r2SCAN meta-GGA predicts that Rh₆Mo₅V (space group Immm) has a colour CIELAB (L*) of 85, a colour CIELAB (a*) of 0.00, a colour CIELAB (b*) of -1 and a colour CIELAB (C*) of 1.

r2SCAN with HSE06 band edges gives the boron arsenide (001)/ytterbium interface (remark: this method failed a lab check: a barrier's change between two contacts on one III–V crystal; this method failed a lab check: a barrier's change between two nitrides or other such compounds on Si or Ge) an electron barrier of 1.25 eV and a hole barrier of 0.51 eV.